{"formula": "KBaMnBr5", "sg": "C2/c", "xc": "r2SCAN+U+rVV10", "energy separation between the spin-up and spin-down valence band maxima [eV]": 0.18, "energy separation between the spin-up and spin-down conduction band minima [eV]": 0.36}
{"formula": "Au2 Cu1 F8", "sg": "P21/c", "xc": "r2SCAN+U", "energy separation between the spin-up and spin-down valence band maxima [eV]": 0.03, "energy separation between the spin-up and spin-down conduction band minima [eV]": 0.38}
{"formula": "Cs2KCeF6", "sg": "Fm-3m", "xc": "r2SCAN+U", "energy separation between the spin-up and spin-down valence band maxima [eV]": 4.76, "energy separation between the spin-up and spin-down conduction band minima [eV]": 0.02}
{"formula": "CsTlVCl6", "sg": "C2", "xc": "r2SCAN+U+rVV10", "energy separation between the spin-up and spin-down valence band maxima [eV]": 0.14, "energy separation between the spin-up and spin-down conduction band minima [eV]": 0.90}
{"formula": "Mo1 Se4 V1", "sg": "P-6m2", "xc": "r2SCAN+rVV10", "energy separation between the spin-up and spin-down valence band maxima [eV]": 0.01, "energy separation between the spin-up and spin-down conduction band minima [eV]": 0.04}
{"formula": "Ca5 Mn3 O24 Ti5 Y3", "sg": "P1", "xc": "r2SCAN+U", "energy separation between the spin-up and spin-down valence band maxima [eV]": 1.91, "energy separation between the spin-up and spin-down conduction band minima [eV]": 0.48}
{"formula": "Cl5 Na2 Pu1", "sg": "Cmcm", "xc": "r2SCAN+U", "energy separation between the spin-up and spin-down valence band maxima [eV]": 1.56, "energy separation between the spin-up and spin-down conduction band minima [eV]": 1.65}
{"formula": "Cu4Mg2V6O21", "sg": "P1", "xc": "r2SCAN+U", "energy separation between the spin-up and spin-down valence band maxima [eV]": 0.12, "energy separation between the spin-up and spin-down conduction band minima [eV]": 0.12}
{"formula": "F3 O2 V2", "sg": "P-1", "xc": "r2SCAN+U", "energy separation between the spin-up and spin-down valence band maxima [eV]": 2.12, "energy separation between the spin-up and spin-down conduction band minima [eV]": 1.15}
{"formula": "LiBa3TcO6", "sg": "C2/c", "xc": "r2SCAN", "energy separation between the spin-up and spin-down valence band maxima [eV]": 1.62, "energy separation between the spin-up and spin-down conduction band minima [eV]": 0.72}
{"formula": "Ag2HgCdF8", "sg": "F222", "xc": "r2SCAN", "energy separation between the spin-up and spin-down valence band maxima [eV]": 0.22, "energy separation between the spin-up and spin-down conduction band minima [eV]": 1.21}
{"formula": "Ba2CuZnFe2F14", "sg": "C2/c", "xc": "r2SCAN+U", "energy separation between the spin-up and spin-down valence band maxima [eV]": 0.60, "energy separation between the spin-up and spin-down conduction band minima [eV]": 0.11}
{"formula": "Mn4FeO8", "sg": "C2/m", "xc": "r2SCAN+U", "energy separation between the spin-up and spin-down valence band maxima [eV]": 1.02, "energy separation between the spin-up and spin-down conduction band minima [eV]": 0.92}
{"formula": "Cs1 Eu1 O8 Se2", "sg": "R-3", "xc": "r2SCAN", "energy separation between the spin-up and spin-down valence band maxima [eV]": 0.23, "energy separation between the spin-up and spin-down conduction band minima [eV]": 3.84}
{"formula": "Ba1 Fe1 O6 Pu1", "sg": "P-31c", "xc": "r2SCAN+U", "energy separation between the spin-up and spin-down valence band maxima [eV]": 0.33, "energy separation between the spin-up and spin-down conduction band minima [eV]": 0.20}
{"formula": "Ce2CdO2Se2", "sg": "P42/nmc", "xc": "r2SCAN", "energy separation between the spin-up and spin-down valence band maxima [eV]": 2.08, "energy separation between the spin-up and spin-down conduction band minima [eV]": 0.36}
{"formula": "RhF4", "sg": "Fdd2", "xc": "r2SCAN", "energy separation between the spin-up and spin-down valence band maxima [eV]": 0.32, "energy separation between the spin-up and spin-down conduction band minima [eV]": 1.45}
{"formula": "SrMn3(BO3)4", "sg": "C2", "xc": "r2SCAN+U", "energy separation between the spin-up and spin-down valence band maxima [eV]": 1.50, "energy separation between the spin-up and spin-down conduction band minima [eV]": 2.19}
{"formula": "N2 Ni1 O6", "sg": "Pa-3", "xc": "r2SCAN+U", "energy separation between the spin-up and spin-down valence band maxima [eV]": 0.69, "energy separation between the spin-up and spin-down conduction band minima [eV]": 0.01}
{"formula": "Co1 Li2 O4 Sr1", "sg": "I-42m", "xc": "r2SCAN+U", "energy separation between the spin-up and spin-down valence band maxima [eV]": 0.13, "energy separation between the spin-up and spin-down conduction band minima [eV]": 3.36}
{"formula": "Ge1 O4 V1", "sg": "I-4", "xc": "r2SCAN+U", "energy separation between the spin-up and spin-down valence band maxima [eV]": 2.84, "energy separation between the spin-up and spin-down conduction band minima [eV]": 0.84}
{"formula": "Gd3In5O12", "sg": "Ia-3d", "xc": "r2SCAN", "energy separation between the spin-up and spin-down valence band maxima [eV]": 0.11, "energy separation between the spin-up and spin-down conduction band minima [eV]": 0.09}
{"formula": "Np1 O5 Rb1 Ti1", "sg": "C2/c", "xc": "r2SCAN+U", "energy separation between the spin-up and spin-down valence band maxima [eV]": 1.17, "energy separation between the spin-up and spin-down conduction band minima [eV]": 0.80}
{"formula": "Ba2 Rb3 S6 U1", "sg": "C2/m", "xc": "r2SCAN+rVV10", "energy separation between the spin-up and spin-down valence band maxima [eV]": 0.56, "energy separation between the spin-up and spin-down conduction band minima [eV]": 0.48}
{"formula": "Cl3 F1 U1", "sg": "C2/m", "xc": "r2SCAN+rVV10", "energy separation between the spin-up and spin-down valence band maxima [eV]": 1.58, "energy separation between the spin-up and spin-down conduction band minima [eV]": 0.85}
{"formula": "Cu1 O6 Pd1 Y2", "sg": "P21/c", "xc": "r2SCAN+U", "energy separation between the spin-up and spin-down valence band maxima [eV]": 0.14, "energy separation between the spin-up and spin-down conduction band minima [eV]": 0.74}
{"formula": "V3OF11", "sg": "P1", "xc": "r2SCAN+U+rVV10", "energy separation between the spin-up and spin-down valence band maxima [eV]": 0.23, "energy separation between the spin-up and spin-down conduction band minima [eV]": 0.09}
{"formula": "RbLiUBr5", "sg": "C2/c", "xc": "r2SCAN+U", "energy separation between the spin-up and spin-down valence band maxima [eV]": 2.39, "energy separation between the spin-up and spin-down conduction band minima [eV]": 0.52}
{"formula": "KAmHfZrO6", "sg": "Cm", "xc": "r2SCAN", "energy separation between the spin-up and spin-down valence band maxima [eV]": 1.30, "energy separation between the spin-up and spin-down conduction band minima [eV]": 2.23}
{"formula": "Fe2 In1 O6 Sn1", "sg": "P1", "xc": "r2SCAN+U", "energy separation between the spin-up and spin-down valence band maxima [eV]": 1.02, "energy separation between the spin-up and spin-down conduction band minima [eV]": 0.06}
{"formula": "PtF3", "sg": "R-3", "xc": "r2SCAN", "energy separation between the spin-up and spin-down valence band maxima [eV]": 0.44, "energy separation between the spin-up and spin-down conduction band minima [eV]": 0.20}
{"formula": "Ba1 F4 O1 V1", "sg": "Pca21", "xc": "r2SCAN+U", "energy separation between the spin-up and spin-down valence band maxima [eV]": 2.02, "energy separation between the spin-up and spin-down conduction band minima [eV]": 0.82}